Computed values

According to r2SCAN+rVV10, KPb4LaSe6 [I41/amd] has a net moment of 0.00 μB per atom.

At the r2SCAN+rVV10 level, chromium selenide bromide (CrSeBr) [Pmmn] (remark: the magnetic order is undecided) shows a net moment of 1.00 μB per atom.

According to r²SCAN, RbBa₄F₁₀ [I4/mmm] has a net moment of 0.00 μB per atom.

According to PBEsol, hexagonal manganese arsenide (remark: in its own antiferromagnetic order) has a net moment of 0.00 μB per atom. In the lab, MnAs (P63/mmc) shows a saturation moment per atom of 1.7 μB (NiAs type, extrapolated to 0 K, magnetization).

According to r²SCAN, Ni6Cu3Ga2Si [Immm] has a net moment of 0.00 μB per atom.

According to r²SCAN, BaAg₂CrS₄ [I-42m] has a net moment of 0.00 μB per atom.

At the r²SCAN level, V₅Si₄ [P4₁2₁2] shows a net moment of 0.21 μB per atom.

According to vdW-DF, Fe₂Pd₂Ni₃ [C2/m] has a net moment of 1.17 μB per atom.